First-principles data

Crystal & Symmetry & Functional & Bulk modulus [GPa] \\
\hline
HfNiPdZn & F$\bar{4}$3m & r²SCAN & 166 \\
KIn$_{5}$S$_{8}$ & C2/m & r²SCAN & 43 \\
Pd$_{2}$PtSn$_{4}$ & C2/m & GGA-PBEsol & 115 \\
Gd$_{3}$Ni$_{7}$B$_{2}$ & P6$_{3}$/mmc & r²SCAN & 143 \\
MgCu$_{4}$P$_{2}$ & P4$_{2}$/mnm & r²SCAN & 117 \\
Mn5Co6As & Immm & r²SCAN & 205 \\
Gd2Cu2Cd & P4/mbm & r²SCAN & 70 \\
Zn$_{2}$GaO$_{2}$N & Cmc2$_{1}$ & r²SCAN & 164 \\
LiSr$_{3}$Be$_{3}$(BO$_{3}$)$_{3}$F$_{4}$ & R3m & r²SCAN & 73 \\
HfSeTe & P3m1 & r2SCAN+rVV10 & 30 \\
Mg$_{2}$AlSi & P2$_{1}$/m & r²SCAN & 56 \\
Ti$_{2}$Nb$_{2}$Ir & I4/mmm & r²SCAN & 182 \\
Mg2Zn2N2IBr & Pbca & r2SCAN+rVV10 & 55 \\
ZrIrBi & F$\bar{4}$3m & r2SCAN+rVV10 & 151 \\
PdIn$_{6}$Ga$_{2}$O$_{8}$ & Fm$\bar{3}$m & r²SCAN & 139 \\
NaBa$_{2}$O & Cmme & r2SCAN+rVV10 & 11 \\